First-principles data

We ran SevenNet-l3i5 (machine-learned potential) on Zn6TeSe5 (C2) and found that its cell volume (Z = 2) is 536.8 Å³.
We ran PBEsol on SnMgSe2 (Pm) and found that its cell volume is 110.1 Å³, its number of atoms in the cell is 4 and its volume per atom is 27.51 Å³.
We ran r2SCAN on (PCl3)(P4O9) (Cm) and found that its cell volume is 666.1 Å³ and its number of atoms in the cell is 34.
When Pt3Sc7 (P63mc) is calculated with r2SCAN, the cell volume (Z = 2) is 432.4 Å³.
We ran CHGNet 0.3.0 (machine-learned potential) on HfMgO3 (Pm-3m) and found that its cell volume is 67.37 Å³ and its number of formula units Z is 1.
When OsCsF6 (R-3) is calculated with r2SCAN, the cell volume (hexagonal axes) is 427.7 Å³ and the number of formula units Z is 3.
We ran r2SCAN on HfZrS3 (C2/m) and found that its cell volume is 402.2 Å³ and its number of formula units Z is 4.
We ran PBEsol on beta-V2H (C2/m) and found that its cell volume is 55.84 Å³ and its number of atoms in the cell is 6.
When HgCdSe2 (P-4m2) is calculated with r2SCAN, the cell volume (4 atoms) is 117.3 Å³.
When Ni5Zn3Ga2 (C2/m) is calculated with r2SCAN, the cell volume is 234.2 Å³ and the number of atoms in the cell is 20.
We ran MACE-MPA-0 (machine-learned potential) on Y2SbO2 (I4/mmm) and found that its cell volume is 198.8 Å³ and its number of formula units Z is 2.
When WGe2 (I4/mmm) is calculated with r2SCAN, the cell volume is 90.40 Å³, the number of formula units Z is 2 and the volume per atom is 15.07 Å³.
We ran PBEsol on Au2PtTi (P4/mmm) and found that its cell volume is 64.31 Å³ and its number of atoms in the cell is 4.
When PdCo2Os4Mn (I4/mmm) is calculated with HSE06 (remark: doubtful: the cell isn't fully relaxed), the cell volume is 217.3 Å³ and the number of atoms in the cell is 16.
We ran r2SCAN+U on TbCuO3 (Pnma) and found that its cell volume is 216.6 Å³ and its number of atoms in the cell is 20.
When Rh4La3P4 (Immm) is calculated with r2SCAN, the cell volume (Z = 2) is 409.6 Å³.
We ran PBEsol+D3(BJ) on B4N3P (P-6m2) and found that its cell volume (8 atoms) is 81.46 Å³.
We ran r2SCAN on PbCuVO4(OH) (Pnma) and found that its cell volume is 429.8 Å³ and its number of formula units Z is 4.
We ran r2SCAN on Ag2Ga2SO3 (C2) and found that its cell volume (16 atoms) is 243.5 Å³.
We ran PBE+D4 on rock-salt MgO and found that its cell volume is 75.11 Å³ and its number of atoms in the cell is 8.
We ran LAK on MoVN2 (P-6m2) and found that its cell volume (8 atoms) is 76.80 Å³ and its volume per atom is 9.600 Å³.
When ThAsS (P4/nmm) is calculated with r2SCAN, the cell volume (6 atoms) is 135.4 Å³.
When Hg3S2Se (Cmc21) is calculated with PET-OMat-S+D3(BJ) (machine-learned potential), the cell volume (Z = 4) is 650.7 Å³.
We ran PBEsol on fcc Ru and found that its cell volume is 53.42 Å³ and its number of atoms in the cell is 4.
When alpha-MnS (Fm-3m) is calculated with MS-PBEl, the cell volume is 144.1 Å³ and the number of atoms in the cell is 8.
When NiVSi (F-43m) is calculated with r2SCAN, the cell volume (Z = 4) is 162.7 Å³ and the volume per atom is 13.56 Å³.
We ran HSE06 on CdCu2GeS2Se2 (Fmm2) and found that its cell volume is 694.1 Å³, its number of formula units Z is 4 and its volume per atom is 21.69 Å³.
We ran PBE on Cd4Co6B (P63/mmc) and found that its cell volume (Z = 2) is 323.2 Å³ and its volume per atom is 14.69 Å³.
We ran PBEsol on CuAlW2O8 (P-3m1) and found that its cell volume is 153.1 Å³, its number of formula units Z is 1 and its volume per atom is 12.76 Å³.
When AlGaInN3 (Imm2) is calculated with PET-MAD-S 1.6 (machine-learned potential), the cell volume is 121.4 Å³, the number of atoms in the cell is 12 and the volume per atom is 10.11 Å³.
We ran PBE+D3(BJ) on MoSSe (P-3m1) and found that its cell volume is 111.8 Å³ and its number of atoms in the cell is 6.
We ran PBEsol on ZnMg5O6 (C2/m) and found that its cell volume (Z = 2) is 225.6 Å³.